Simulation summary

Compound; Space group; Method; Result
CsK3Cl8F4; I4/mmm; r²SCAN; "volume of the conventional unit cell 827.9 Å³; number of atoms in the cell 32"
KCu₂BS₃; Pnma; HSE06+D3; "unit cell volume 505.4 Å³; number of atoms in the cell 28"
rock-salt RbBr; Fm-3m; PBE+D3(BJ); "unit cell volume 328.3 Å³; number of atoms in the cell 8; volume per atom 41.04 Å³"
Ge2Bi2S5; Cm; LDA; "unit-cell volume 422.2 Å³; number of formula units Z 2; volume per atom 23.46 Å³"